In₂Se₃ in Cmc2₁, no. 36, temperature: 300; Boltzmann equation in PET-MAD, on a structure that the potential relaxed and DFT didn't; mean phonon thermal conductivity κ_ph at room temperature from the Peierls-Boltzmann equation with a learned interatomic potential 2.30 W/mK; lattice thermal conductivity along the most conductive direction at room temperature from the Boltzmann transport equation with a machine-learned potential 2.89 W/mK; phonon thermal conductivity κ_ph in the direction where it is lowest, from the Boltzmann equation with an ML potential at room temperature 1.65 W/mK; κ_L,max/κ_L,min at room temperature (MLIP, BTE) 1.75; mean lattice contribution to the thermal conductivity at room temperature with all elements monoisotopic (Boltzmann equation, machine-learnt potential) 2.32 W/mK; MLIP-predicted mean relative line width of the phonon modes at room temperature from the Peierls-Boltzmann equation 1.6 %; vs observed: In2Se3 (α1, hexagonal): thermal conductivity = 1.05 W/(m K) (300 K, lattice part)
ordered NaNbTe₀.₅S₁.₅ in R3m, no. 160, temperature: 300; Boltzmann equation in PET-MAD, on a structure that the potential relaxed and DFT didn't; mean phonon thermal conductivity κ_ph at room temperature from the Peierls-Boltzmann equation with a learned interatomic potential 7.47 W/mK; mean lattice contribution to the thermal conductivity at room temperature with all elements monoisotopic (Boltzmann equation, machine-learnt potential) 7.59 W/mK; MLIP-predicted mean relative line width of the phonon modes at room temperature from the Peierls-Boltzmann equation 1.0 %; MLIP-BTE fraction of phonon thermal conductivity arising from intermode tunneling at room temperature 2 %; τ_4ph⁻¹/τ_tot⁻¹ for heat-carrying phonons at room temperature (machine-learned potential, Boltzmann equation) 9 %; MFP below which phonons contribute 50% of κ_lat at room temperature (ML potential, BTE) 28.8 nm